Simulation summary

Crystal  Symmetry  Functional  Remark  Result
ZrHfSe₄  R3̄m  PET-OMat-S (machine-learned potential)  -  unit cell volume (hexagonal axes) 401.0 Å³; number of formula units Z 3; volume per atom 22.28 Å³
As3SbSe2Te4  R3m  r2SCAN+D3(BJ)  -  cell volume (hexagonal axes) 811.9 Å³; number of atoms in the cell 30; volume per atom 27.06 Å³
HfAg₃NaTe₄  P4̄3m  PET-MAD-S 1.6 (machine-learned potential)  -  unit cell volume 293.2 Å³; number of formula units Z 1
Co₂Cu₃Li₅O₁₀  C2/m  r2SCAN+U  -  unit cell volume 332.4 Å³; number of atoms in the cell 40
YAg  Pm-3m  PBE  -  unit cell volume (Z = 1) 48.40 Å³; volume per atom 24.20 Å³
rock-salt BaO  Fm-3m  SevenNet-0 (machine-learned potential)  -  unit-cell volume 176.2 Å³; number of formula units Z 4; volume per atom 22.03 Å³
Al₂GaKBr₈  R3̄  r2SCAN+rVV10  -  unit cell volume (hexagonal axes) 1160 Å³; number of atoms in the cell 36; volume per atom 32.22 Å³
La2MnAlO6  I4/m  PBE  -  cell volume (Z = 2) 233.8 Å³
AuPbO2  P63/mmc  PET-MAD-S 1.6 (machine-learned potential)  -  conventional cell volume 144.6 Å³; number of atoms in the cell 8
C₃H₅AuIN  P2₁/m  SevenNet-l3i5+D3(BJ) (machine-learned potential)  doubtful: it relaxed to a cell whose proportions differ from the given one's by over 8%  unit-cell volume (22 atoms) 288.6 Å³; volume per atom 13.12 Å³
WSeCl4  P-1  r2SCAN+D3(BJ)-ATM  -  cell volume V (12 atoms) 324.0 Å³; volume per atom 27.00 Å³
B3 magnesium telluride  -  PBEsol  -  unit cell volume 266.5 Å³; number of formula units Z 4; volume per atom 33.32 Å³